Computed values

| compound | symmetry | case | theory | calculated band gap Eg [eV] | measured |
|---|---|---|---|---|---|
| Pt3Se4 | No. 12 | - | r2SCAN meta-GGA | 0.00 | - |
| AlBe3CuO5 | No. 156 | - | HSE06 hybrid DFT | 3.71 | - |
| Cl3H2Sc | No. 194 | - | HSE06 hybrid DFT | 3.94 | - |
| rhombohedral zinc germanate | - | structure from r2SCAN relaxation | HSE06 hybrid DFT | 4.08 | band gap 4.6 eV (willemite) |
| Cs2HgSiTe4 | No. 121 | - | HSE06 hybrid DFT | 1.65 | - |
| IrNi2Sc3 | No. 123 | - | r2SCAN meta-GGA | 0.00 | - |
| B2Br5Cl | No. 6 | - | HSE06+D3 | 5.07 | - |
| CaINSr | No. 166 | - | DD-r²SCANH | 3.80 | - |
| α-lanthanum disulfide | - | - | HSE06 hybrid DFT | 1.27 | - |
| Cs2PbTe2 | No. 72 | +2.4% (001) biaxial strain | B1WC | 2.27 | - |
| BiLa3NTe | No. 11 | - | HSE06 hybrid DFT | 0.00 | - |
| FTeY | No. 194 | uniaxial strain ε = +1.2% along [11-20] | HSE06 hybrid DFT | 1.15 | - |
| Li2MnS2 | I4/mmm | - | HSE06 hybrid DFT | 2.74 | - |
| Al2B2Ni | No. 127 | - | HSE06 hybrid DFT | 0.00 | - |
| elpasolite F6NaRb2Y | - | - | HSE06 hybrid DFT | 8.84 | - |
| C7H17NaO10 | P21 | - | HSE06 hybrid DFT | 6.53 | - |